## Li2Y3CuGe3 in R3m
r2SCAN meta-GGA results
volume: 20.0 Å³ per atom

## In2 Li1 in Cmcm
r2SCAN meta-GGA results
density: 5.79 g/cm³
cohesive energy: 2.33 eV/atom
states at Fermi level: 0.28 per eV per atom

## Li1 Mg2 O2 in R-3m
r2SCAN+rVV10 results
width of the clear window above the lowest plasmon: 0.21 eV
width of the hyperbolic range of photon energy: 0.48 eV
chroma C*: 20
lightness L*: 71
redness a*: -1
yellowness b*: 20

## La2BrCl2 in C2/m
r2SCAN+rVV10 results
density: 4.54 g/cm³
energy above competing phases: 49 meV/atom
cohesive energy: 4.64 eV/atom

## cristobalite-type BPO4 in I-4, +1.5% biaxial strain in the (110) plane
r2SCAN meta-GGA results
remark: doubtful
shortest distance from P to its first shell of neighbours: 1.529 Å
longest distance from P to its first shell of neighbours: 1.529 Å

## CaPO3F in Cc
r2SCAN meta-GGA results
net magnetic moment: 0.00 μB per atom

## B1 Ga1 P2 in P3m1, ε_biax = +1% in the (0001) plane
HSE06@PBE results
theoretical band gap: 1.13 eV

## Mg2 N1 Ni3 in R-3m
SevenNet-0 (machine-learned potential) results
lowest optical phonon at the zone centre (negative if imaginary): -269.2 cm⁻¹

## Al3P2As in P3m1
DFT (PBEsol) results
static dielectric constant: 10.9

## Na1 S2 Sc1 in P63/mmc, temperature: 300, bands: hse06, carriers: holes, doping: 19
phonons at Γ and the response to a field (r2SCAN) results
static permittivity, as AMSET was given it: 14.4
polar phonon's effective energy: 43 meV

## Ge1 La2 Ni1 O6 in R-3
r2SCAN+U results
volume: 11.8 Å³ per atom

## Lu1 O3 Ru1 in Pnma
r2SCAN meta-GGA results
density: 9.70 g/cm³
cohesive energy: 6.23 eV/atom